First-principles data

At the r2SCAN+U level, GaCoCu2O4 in No. 164 shows an electron density-of-states effective mass of 5.2 m₀, an effective conduction band density of states (300 K) of 3e+20 cm⁻³, an energy of the next conduction band above the lowest one of 0.80 eV, a valence-band hole effective mass of 3.2 m₀, a hole DOS effective mass of 21 m₀ and an effective density of states for holes at T = 300 K of 2.5e+21 cm⁻³.
At the DFT-LDA level, GaCo2Y3 in No. 123 (remark: doubtful) shows a net magnetic moment μ of 0.12 μB/atom.
At the r2SCAN meta-GGA level, AgRb5Sb2 in No. 166 shows an a of 6.231 Å and a c-axis lattice parameter of 29.78 Å.
At the r2SCAN+rVV10 level, Al2LaSr2Sb4 in No. 12 shows a plasma frequency of 2.47 eV, a vF,rms of 4.30 ×10⁵ m/s, a bulk resistivity × electron mean free path of 41.2 ×10⁻¹⁶ Ω m², a minimum unscreened plasma frequency of 1.17 eV, a ħω_p (max) of 3.70 eV and a ρλ product along the best axis of 22.3 ×10⁻¹⁶ Ω m².